First-principles data

According to VASP (PBEsol), 4H-SiC, doped with 10^20.7 cm⁻³ Al, grown at 2200 °C with anion share 1 has a log₁₀(p/cm⁻³) of 20.70, an acceptor ionization energy of 0.160 eV, a log₁₀ solid solubility (cm⁻³) of 20.70 and a solute supersaturation Δμ of -0.00406 eV.
According to HSE, NaLi2NbO4 (Pnma) has a calculated E_g of 6.34 eV.
At the GGA-PBEsol level, Sr3TiNb2O10 (Cmcm) shows an optical permittivity ε_opt of 5.43, a min. optical phonon freq. (Γ point) of -61 cm⁻¹ and a maximum phonon frequency ω_max at Γ (with NAC) of 834 cm⁻¹.
According to PBE+D3(BJ), a sheet of ScAsSe2Te (R3m) (1-layer slab) has a cleavage energy E_cl of 0.63 J/m^2.